1. monoclinic La3CSe2 [No. 15]: r2SCAN+rVV10 occupied Se 4p band center relative to the Fermi level -4.08 eV
2. monoclinic Ag3ZrBr2Cl6 [No. 12]: r2SCAN+rVV10 occupied Cl 3p band center relative to the Fermi level -3.02 eV
3. orthorhombic LiBaUTe3 [No. 63]: r2SCAN+rVV10 occupied Te 5s band center relative to the Fermi level -11.27 eV, occupation n_5p per Te atom 4.9, occupied Te 5p band center relative to the Fermi level -2.92 eV
4. tetragonal LaNi4P2 [No. 136]: r²SCAN occupied P 3p band center relative to the Fermi level -4.54 eV
5. tetragonal In2BiSe [No. 141]: r2SCAN+rVV10 occupied Bi 6p band center relative to the Fermi level -2.80 eV, occupation n_4p per Se atom 4.5, occupied Se 4p band center relative to the Fermi level -3.34 eV
6. tetragonal Y4ZrSb5 [No. 139]: r2SCAN+rVV10 occupied Sb 5p band center relative to the Fermi level -2.73 eV
7. tetragonal USnTe [No. 129]: r2SCAN+rVV10 occupied Sn 5p band center relative to the Fermi level -2.23 eV, occupation n_5s per Te atom 1.6, occupied Te 5s band center relative to the Fermi level -11.24 eV, occupation n_5p per Te atom 4.2, occupied Te 5p band center relative to the Fermi level -2.95 eV
8. monoclinic Rb2CdU2Se6 [No. 12]: r2SCAN+rVV10 occupied U 5f band center relative to the Fermi level -1.08 eV, occupation n_4p per Se atom 4.7, occupied Se 4p band center relative to the Fermi level -2.76 eV
9. monoclinic K3Cu2PuCl9 [No. 12]: r2SCAN+U+rVV10 occupied Pu 5f band center relative to the Fermi level -1.46 eV, occupation n_3p per Cl atom 5.5, occupied Cl 3p band center relative to the Fermi level -3.46 eV
10. orthorhombic LaCoAs2 [No. 65]: r²SCAN occupied As 4s band center relative to the Fermi level -11.17 eV, occupation n_4p per As atom 3.6, occupied As 4p band center relative to the Fermi level -3.44 eV